{"compound": "NpS", "space_group": "Fm-3m", "system": "+0.8% biaxial strain in the (001) plane", "method": "GGA-PBEsol", "remark": "doubtful", "strain energy [meV per atom]": 2.200}
{"compound": "(NH4)2Mo4O13", "space_group": "P-1, triclinic", "method": "r2SCAN+rVV10", "E_above_hull [meV per atom]": 0.0, "E_coh [eV per atom]": 4.82, "crystal density [g/cm3]": 3.61}
{"compound": "Y2ScInN4", "space_group": "C2, monoclinic", "method": "SCAN0", "remark": "doubtful: it includes the strain energy of another functional's geometry", "total-energy difference E − E(ordered Pmmm) [meV per atom]": -20.21}
{"compound": "ZnIn2GeN4", "space_group": "Pna21, orthorhombic", "method": "r²SCAN", "E_form [eV per atom]": -0.2}
{"compound": "cubic CuI (110) with a Pd (111) overlayer", "method": "r2SCAN+rVV10", "shortest interatomic distance across the interface [angstrom]": 2.53, "interface dipole [eV]": 0.537}
{"compound": "BaGaPO", "space_group": "P3m1", "system": "at 300 K", "method": "r²SCAN", "lattice thermal conductivity along the a axis [W m-1 K-1]": 5.6, "lattice contribution to the b-axis thermal conductivity [W m-1 K-1]": 5.6, "lattice thermal conductivity κ_l in the c direction [W m-1 K-1]": 4.0}
{"compound": "Li5BiO", "space_group": "Cmme, orthorhombic", "method": "r²SCAN", "calculated band-gap energy [eV]": 0.8}
{"compound": "SiO2", "space_group": "Cc", "system": "+0.75% biaxial strain in the (001) plane", "expt.": "unstrained SiO2 (tridymite, Cc): refractive index = 1.47 (at 589 nm, average over directions); unstrained SiO2 (α-quartz, P3121): exciton binding energy = 0.6 eV (single crystal, approximate, absorption edge minus first exciton peak)", "method": "HSE06+BSE", "binding energy of the first direct exciton [eV]": 1.444, "refractive index n at 589 nm with electron-hole interaction": 1.548}
{"compound": "Li3TlCl6", "space_group": "R3, rhombohedral", "method": "r²SCAN", "ab-plane effective electron mass [m_e]": 1.6, "c-axis electron effective mass [m_e]": 1.3}
{"compound": "half-Heusler LuNiSb", "space_group": "F-43m", "method": "HSE06 + SOC", "undoped electrical conductivity over relaxation time at room temperature [×10¹⁸ per Ω m s]": 0.010, "undoped electrical conductivity over relaxation time at 600 K [×10¹⁸ per Ω m s]": 0.52, "undoped electrical conductivity over relaxation time at 900 K [×10¹⁸ per Ω m s]": 2.5}
{"compound": "Zr3IrZnNiAl3", "space_group": "P-6, hexagonal", "method": "HSE", "N(E) within ~0.2 eV of E_F [states/eV per atom]": 0.305}
{"compound": "Sc4MgPdAl2", "space_group": "R-3m, rhombohedral", "method": "r²SCAN", "Bader volume averaged over Sc sites [Å^3]": 12.9, "Bader volume averaged over Mg sites [Å^3]": 8.2, "Bader volume averaged over Pd sites [Å^3]": 28.7, "Bader volume averaged over Al sites [Å^3]": 35.1}
{"compound": "Ba3Au4Sb2", "space_group": "C2/m", "method": "r2SCAN+rVV10", "volume-normalised absorption cross-section of a small spherical particle in water over 400–700 nm [μm²/μm³]": 20, "volume-normalised absorption cross-section of a small spherical particle in water over 700–1350 nm [μm²/μm³]": 5.6}
{"compound": "InAl2NAs2", "space_group": "P3m1, trigonal", "system": "-3% (0001) biaxial strain", "method": "vdW-DF3-opt2", "average volume per atom [Å3/atom]": 20}
{"compound": "(013)-oriented ErFeIr surface", "space_group": "Imma, orthorhombic", "method": "r²SCAN", "surface formation energy [J/m2]": 2.0}
{"compound": "K3Np3HfS8", "space_group": "R-3m, rhombohedral", "method": "r2SCAN+rVV10", "m* of holes parallel to the (001) plane [m_e]": 0.77, "hole eff. mass (c direction) [m_e]": 26}
{"compound": "RaBiO3", "space_group": "C2/m, monoclinic", "method": "r²SCAN", "Bader volume averaged over Ra sites [Å^3]": 27.0, "Bader volume averaged over Bi sites [Å^3]": 14.4, "Bader volume averaged over O sites [Å^3]": 14.7}
{"compound": "CaMo2O4", "space_group": "Fd-3m, cubic", "method": "Boltzmann equation in r2SCAN+U", "remark": "without scattering by spins", "κ_lat anisotropy ratio (max/min) at room temperature from BTE calculations using r2SCAN with a Hubbard U correction": 1.00, "smallest principal value of the lattice thermal conductivity tensor at room temperature from the Boltzmann transport equation with r²SCAN+U [W m-1 K-1]": 13.79, "average κ_lat (r2SCAN+U, 300 K) [W m-1 K-1]": 13.8}
{"compound": "LaGa3Ge", "space_group": "Cmcm, orthorhombic", "method": "r²SCAN", "average La Bader charge [e]": 1.45, "average Ga Bader charge [e]": -0.19, "average Ge Bader charge [e]": -0.89}
{"compound": "Fe2C2N3H3F5", "space_group": "C2/c, monoclinic", "method": "HSE", "calculated smallest direct gap [eV]": 0.51}
{"compound": "Nb2W3Mo4", "space_group": "P-3m1, trigonal", "method": "r²SCAN", "average Nb Bader charge [e]": 0.78, "average W Bader charge [e]": -0.30, "average Mo Bader charge [e]": -0.16}
{"compound": "K2Mg2Si2O7", "space_group": "P-31m, trigonal", "method": "r²SCAN", "ω_max [cm⁻¹]": 1017, "highest zone-center longitudinal optical phonon frequency [cm⁻¹]": 1017, "phonon band center [cm⁻¹]": 426, "Debye temperature from the mean phonon frequency [K]": 816, "width of the largest phonon bandgap [cm⁻¹]": 152, "energy of zero-point lattice vibrations [meV per atom]": 79.2}
{"compound": "CaAu4Ag2", "space_group": "I4/mmm", "system": "(101) surface, 4.3 Å film", "method": "GGA-PBEsol", "N(E) within ~0.2 eV of E_F [states/eV per atom]": 0.349}
{"compound": "LaCo2GeP", "space_group": "I4mm, tetragonal", "method": "r²SCAN", "electric field gradient V_zz at P [×10²¹ V/m²]": 5.46, "quadrupole asymmetry parameter for phosphorus": 0.00}